Calculated properties

At the r²SCAN + SOC level, monoclinic Bi4Ca2Sr3 (space group P21/c, monoclinic) shows a valence-band spin splitting of 0.00 meV, a spin-splitting parameter α of the valence band of 0.00 eV Å, a magnitude of the conduction-band spin splitting of 0.00 meV and a k-linear conduction-band spin-splitting coefficient of 0.00 eV Å.
At the r²SCAN + SOC level, triclinic C12H30N8O6Pt (space group P-1, triclinic) shows a valence-band spin splitting of 0.00 meV, a spin-splitting parameter α of the valence band of 0.00 eV Å, a magnitude of the conduction-band spin splitting of 0.00 meV and a k-linear conduction-band spin-splitting coefficient of 0.00 eV Å.